Computed values

When VSnO4 (Cmmm) is calculated with vdW-DF2, the unit cell volume is 142.0 Å³, the number of formula units Z is 2 and the volume per atom is 11.83 Å³.
When TiTa2SnS8 (P2/m) is calculated with r2SCAN+D3(BJ), the unit cell volume (Z = 1) is 247.5 Å³.
When PbAs (P-6m2, No. 187) is calculated with DFT (PBEsol), the unit cell volume (2 atoms) is 48.62 Å³.
When Al2TiS4 (Cmcm, No. 63) is calculated with r2SCAN+rVV10, the unit cell volume (Z = 16) is 2014 Å³.
When GeSi3 (Imm2) is calculated with revPBE, the unit cell volume is 344.9 Å³ and the number of atoms in the cell is 16.
When ordered Mg0.25Cd0.5Hg0.25Se (I-42m, No. 121) is calculated with PET-MAD-S 1.6 (machine-learned potential), the unit cell volume (16 atoms) is 454.3 Å³.
When SrHgAs2O7 (P-1, No. 2) is calculated with r2SCAN meta-GGA, the unit cell volume is 310.0 Å³ and the number of atoms in the cell is 22.
When CdHg2Zn2S5 (R3m, No. 160) is calculated with DFT (PBEsol), the unit cell volume (hexagonal axes) is 679.7 Å³ and the number of formula units Z is 3.